DFT (r2SCAN) gives Rb2NaGaF6 (space group Fm-3m) a ΔE$_{f}$ of -3.09 eV atom⁻¹.
DFT (r2SCAN) gives ZnLa$_{2}$Ge$_{2}$ (space group C2/m) a ΔE$_{f}$ of -0.83 eV atom⁻¹.
DFT (r2SCAN) gives ScZr2Ga (space group P4/mmm) a ΔE$_{f}$ of -0.32 eV atom⁻¹.
r2SCAN+rVV10 gives HgBeS2 (space group I-42d) a ΔE$_{f}$ of -0.70 eV atom⁻¹.
hybrid DFT (HSE06) predicts that Nb2Ru7Co (space group P3m1) (remark: doubtful) has a ΔE$_{f}$ of 0.06 eV atom⁻¹.
r2SCAN+rVV10 gives SnHgAg$_{2}$Te$_{2}$S$_{2}$ (space group C2) a ΔE$_{f}$ of -0.21 eV atom⁻¹.
DFT (r2SCAN) predicts that Ta$_{3}$Ge$_{4}$Si$_{2}$ (space group C222) has a ΔE$_{f}$ of -0.27 eV atom⁻¹.
DFT (r2SCAN) gives V2Ru (space group P-3m1) a ΔE$_{f}$ of -0.37 eV atom⁻¹.
hybrid DFT (HSE06) gives AuFeSr$_{2}$O$_{6}$ (space group R$\bar{3}$) (remark: not the ground state; doubtful: it includes the strain energy of another functional's geometry) a ΔE$_{f}$ of -1.56 eV atom⁻¹.
r2SCAN+U gives Cu$_{2}$PbO$_{2}$ (space group C2/c) a ΔE$_{f}$ of -0.87 eV atom⁻¹.
DFT (r2SCAN) predicts that Ni$_{4}$CaAs$_{2}$ (space group R$\bar{3}$m) has a ΔE$_{f}$ of -0.51 eV atom⁻¹.
optPBE-vdW gives CdAu$_{2}$GeS$_{3}$Se (space group Cm) a ΔE$_{f}$ of -0.27 eV atom⁻¹.
r2SCAN+rVV10 predicts that Se4O4 (space group I4) has a ΔE$_{f}$ of -0.19 eV atom⁻¹.
DFT-PBEsol predicts that Zn$_{3}$Mg$_{2}$S$_{2}$Se$_{3}$ (space group R3m) has a ΔE$_{f}$ of -0.94 eV atom⁻¹.
hybrid DFT (HSE06) predicts that Be2Si3CN4 (space group C2) has a ΔE$_{f}$ of -1.07 eV atom⁻¹.
DFT-PBEsol gives Zr$_{4}$Sc (space group I4/m) a ΔE$_{f}$ of 0.02 eV atom⁻¹.
PET-OMat-S (machine-learned potential) predicts that IrRuBaGe$_{2}$ (space group I$\bar{4}$m2) has a ΔE$_{f}$ of -0.52 eV atom⁻¹.
hybrid DFT (HSE06) gives KPO$_{3}$ (space group Pnma) a ΔE$_{f}$ of -2.35 eV atom⁻¹. Experimentally, KPO3 (monoclinic, P21/c) has a formation enthalpy of -1246 kJ/mol, or -2.583 eV/atom.
LAK gives SnZrSe$_{2}$Te$_{2}$ (space group P2/m) (remark: doubtful: it includes the strain energy of another functional's geometry) a ΔE$_{f}$ of -0.66 eV atom⁻¹.
MS0 gives CuAlSeS (space group Cc) a ΔE$_{f}$ of -0.78 eV atom⁻¹.
DFT-PBEsol predicts that Sn$_{3}$RhLa (space group I4mm) has a ΔE$_{f}$ of -0.70 eV atom⁻¹.
DFT-PBEsol predicts that Ni$_{3}$O$_{4}$ (space group Cmmm) (remark: not the ground state; doubtful) has a ΔE$_{f}$ of -0.71 eV atom⁻¹.
DFT (r2SCAN) gives GaZn$_{3}$Ag$_{4}$Sr$_{2}$ (space group P$\bar{4}$m2) a ΔE$_{f}$ of -0.23 eV atom⁻¹.
DFT (r2SCAN) gives Nb$_{6}$TaGe (space group R$\bar{3}$m) a ΔE$_{f}$ of -0.10 eV atom⁻¹.
DFT (r2SCAN) predicts that InHg$_{2}$CuS$_{4}$ (space group Pmn2$_{1}$) has a ΔE$_{f}$ of -0.42 eV atom⁻¹.
DFT (r2SCAN) gives Pt$_{9}$VY$_{2}$ (space group P4/mmm) a ΔE$_{f}$ of -0.87 eV atom⁻¹.
hybrid DFT (HSE06) predicts that Zn$_{4}$Cd$_{2}$S$_{2}$Te$_{3}$Se (space group Cm) has a ΔE$_{f}$ of -0.70 eV atom⁻¹.
DFT (r2SCAN) gives Ga$_{2}$ZnMg$_{6}$ (space group C2/m) a ΔE$_{f}$ of -0.05 eV atom⁻¹.
DFT (r2SCAN) predicts that AlGaMgO$_{4}$ (space group Imma) has a ΔE$_{f}$ of -2.82 eV atom⁻¹.
r2SCAN+SOC gives AlHg$_{2}$CuS$_{4}$ (space group I$\bar{4}$2m) a ΔE$_{f}$ of -0.61 eV atom⁻¹.
r2SCAN+rVV10 gives La$_{2}$BaO$_{4}$ (space group Cmcm) (remark: doubtful: it includes the strain energy of another functional's geometry) a ΔE$_{f}$ of -3.45 eV atom⁻¹.
r2SCAN+U gives Mn$_{2}$AsO$_{6}$ (space group P4$_{2}$/mnm) a ΔE$_{f}$ of -1.71 eV atom⁻¹.